Calculated properties

Calculations on Mg3Ir2In3 (P-62m) with r2SCAN yield a shear modulus of 34.4 GPa, a Young's modulus of 91.2 GPa, a Poisson ratio of 0.33, a density of 8.82 g/cm³, a hydrostatic bulk modulus of 87.2 GPa and a universal anisotropy index of 0.33. With r2SCAN, we obtain for Ta7Mo (C2/m) a shear modulus of 70.4 GPa, a Young's modulus of 190 GPa, a Poisson ratio of 0.35, a density of 16 g/cm³, a hydrostatic bulk modulus of 209 GPa and a universal anisotropy index of 0.03.